[DFT-r2SCAN] HfW3C2As2 (P3m1): unit cell volume (Z = 1) = 112.1 Å³
[vdW-DF2] Ta4TiV3Fe4 intermetallic (P2/m): unit cell volume = 177.9 Å³, number of atoms in the cell = 12
[r2SCAN+rVV10] magnesium cadmium telluride MgCd3Te4 (P-43m): unit cell volume = 274.2 Å³, number of formula units Z = 1
[r2SCAN+rVV10] cesium manganese vanadium selenide Cs2MnVSe4 (Fddd): unit cell volume = 2116 Å³, number of formula units Z = 8
[PET-OMAD-S (machine-learned potential)] Ge2Sb2S5 (Cm): unit cell volume (Z = 2) = 404.5 Å³
[DFT-HSE06] MgGa2GeN4 (Amm2): unit cell volume (Z = 2) = 185.8 Å³, volume per atom = 11.61 Å³
[MACE-MPA-0 (machine-learned potential)] magnesium lanthanum nickel silicide MgLaNiSi2 (I-4m2): unit cell volume = 185.6 Å³, number of atoms in the cell = 10
[DFT-PBEsol] Sc5ZrAg4 (P4/mmm): unit cell volume = 199.8 Å³, number of formula units Z = 1
[DFT-r2SCAN] ScTc2 intermetallic (Fd-3m): unit cell volume = 403.9 Å³, number of formula units Z = 8
[DFT-r2SCAN] zirconium cobalt germanide Zr4Co7Ge6 (Im-3m): unit cell volume = 479.1 Å³, number of atoms in the cell = 34
[PET-OMat-S (machine-learned potential)] calcium zirconium manganese oxide Ca2ZrMnO6 (Fm-3m) (remark: not the ground state): unit cell volume = 491.9 Å³, number of atoms in the cell = 40
[r2SCAN+rVV10] La3AlO (Pm-3m): unit cell volume (Z = 1) = 126.4 Å³, volume per atom = 25.28 Å³
[rVV10] BaAs2Te4 (R-3m): unit cell volume (hexagonal axes, 21 atoms) = 697.6 Å³, volume per atom = 33.22 Å³
[DFT-r2SCAN] MgIr2Zn6 intermetallic (R-3m): unit cell volume (hexagonal axes, Z = 3) = 376.0 Å³
[DFT (LDA)] iron nickel boride FeNiB2 (Amm2): unit cell volume = 60.28 Å³, number of formula units Z = 2
[DFT-PBEsol] hcp lanthanum: unit cell volume = 69.06 Å³, number of atoms in the cell = 2
[DFT-PBE] cadmium zinc oxide CdZn3O4 (Cm): unit cell volume = 215.8 Å³, number of formula units Z = 2
[r2SCAN+U] Ba2Mn(AsO4)2 (P2_1/c): unit cell volume = 843.4 Å³, number of formula units Z = 4, volume per atom = 16.22 Å³
[DFT-r2SCAN] zirconium cobalt selenide Zr6CoSe2 (P-62m): unit cell volume (Z = 1) = 174.0 Å³
[DFT-PBEsol] sodium terbium oxide NaTbO2 (R-3m): unit cell volume (hexagonal axes, Z = 3) = 166.5 Å³
[r2SCAN+rVV10] NaOH·3H2O (Cm): unit cell volume (Z = 2) = 178.6 Å³, volume per atom = 7.440 Å³
[r2SCAN+rVV10] C10H15As5Cu2FeI2 (P-1): unit cell volume (70 atoms) = 954.8 Å³
[SevenNet-0 (machine-learned potential)] Zr3Nb2N5 (R-3m): unit cell volume (hexagonal axes, Z = 3) = 354.1 Å³, volume per atom = 11.80 Å³
[PET-OMat-S (machine-learned potential)] zirconium cobalt silicide ZrCoSi2 (Pmn2_1): unit cell volume = 114.2 Å³, number of atoms in the cell = 8